Calculated properties

We ran r2SCAN+rVV10 on Bi2In3S7 (space group Cmc21) (at 300 K) and found that its ω at 50% κph accumulation (100 nm grains) is 30 cm-1 and its ω at 90% κph accumulation (100 nm grains) is 115 cm-1.
When RuTeSe (space group P213, No. 198) (at T = 600 K) is calculated with DFT (r2SCAN), the ω at 50% κph accumulation (100 nm grains) is 87 cm-1 and the ω at 90% κph accumulation (100 nm grains) is 176 cm-1.
We ran DFT (r2SCAN) on antiferroelectric lead magnesium tungstate (at T = 300 K) and found that its ω at 50% κph accumulation (100 nm grains) is 54 cm-1 and its ω at 90% κph accumulation (100 nm grains) is 343 cm-1.
We ran DFT (r2SCAN) on Lu4Zr3O12 (space group P1, No. 1) (at T = 600 K) and found that its ω at 50% κph accumulation (100 nm grains) is 53 cm-1 and its ω at 90% κph accumulation (100 nm grains) is 263 cm-1.
We ran r2SCAN+rVV10 on Pt2Te3 (space group R-3m, No. 166) (at T = 300 K) and found that its ω at 50% κph accumulation (100 nm grains) is 61 cm-1 and its ω at 90% κph accumulation (100 nm grains) is 99 cm-1.
We ran r2SCAN+U on elpasolite Rb2NaFeF6 (at T = 300 K) and found that its ω at 50% κph accumulation (100 nm grains) is 54 cm-1 and its ω at 90% κph accumulation (100 nm grains) is 236 cm-1.
When SbOF3 (space group P212121, No. 19) (at T = 600 K) is calculated with DFT (r2SCAN), the ω at 50% κph accumulation (100 nm grains) is 46 cm-1 and the ω at 90% κph accumulation (100 nm grains) is 459 cm-1.
When Ba2InAlTe5 (space group Cmc21, No. 36) (at T = 300 K) is calculated with r2SCAN+rVV10, the ω at 50% κph accumulation (100 nm grains) is 37 cm-1 and the ω at 90% κph accumulation (100 nm grains) is 114 cm-1.